DFT results

When Y₂Cu₃Zn (Cm, No. 8) is calculated with DFT-PBEsol, the unit cell volume is 210.5 Å³ and the number of atoms in the cell is 12. We ran r2SCAN+SOC on high-pressure UO₃ and found that its unit cell volume is 213.4 Å³, its number of atoms in the cell is 16 and its volume per atom is 13.34 Å³. We ran r2SCAN+rVV10 on Sr₃Ag₂Bi₃ (Cmcm, No. 63) and found that its unit cell volume is 986.9 Å³, its number of atoms in the cell is 32 and its volume per atom is 30.84 Å³. When AcPO₄ (I4₁/a, No. 88) is calculated with DFT (r2SCAN), the unit cell volume is 317.8 Å³ and the number of formula units Z is 4. We ran DFT (r2SCAN) on NaCa₃GeSe₃ (I4̄3m, No. 217) and found that its unit cell volume is 1672 Å³, its number of atoms in the cell is 64 and its volume per atom is 26.13 Å³. When V₃N₂ (R3̄c, No. 167) is calculated with DFT (r2SCAN), the unit cell volume (hexagonal axes) is 291.4 Å³ and the number of atoms in the cell is 30. We ran DFT (r2SCAN) on La₂AgCu (Amm2, No. 38) and found that its unit cell volume (Z = 2) is 215.7 Å³. We ran DFT (r2SCAN) on CaGaI3 (C2/m) and found that its unit cell volume is 830.3 Å³ and its number of formula units Z is 4. When Ir₂Pd (I4/mmm, No. 139) is calculated with DFT-PBEsol, the unit cell volume (6 atoms) is 85.51 Å³. We ran AM05 on MgZn2Se3 (Imm2) and found that its unit cell volume is 286.2 Å³, its number of formula units Z is 2 and its volume per atom is 23.85 Å³. When magnetite (Fe₃O₄) is calculated with DFT-PBEsol, the unit cell volume (Z = 8) is 566.7 Å³ and the volume per atom is 10.12 Å³. When ordered Mg₀.₅Cd₀.₅Te (P3m1, No. 156) is calculated with DFT-PBEsol, the unit cell volume is 134.4 Å³ and the number of atoms in the cell is 4.